{"compound": "Na₈GaAl₄HSi₆BO₂₆F", "space_group": "#1", "method": "r²SCAN", "magnetic moment [μB/formula unit]": 0.00}
{"compound": "Ba₂SrO₃", "space_group": "#71", "method": "r2SCAN0", "net moment per formula unit [μB]": 0.00}
{"compound": "LiAlCrVO7", "space_group": "P1", "method": "r2SCAN+U", "remark": "the magnetic order is undecided", "magnetic moment [μB/formula unit]": 1.00}
{"compound": "AgAu₇Al₂", "space_group": "#139", "method": "r²SCAN", "total spin moment [μB/formula unit]": 0.00}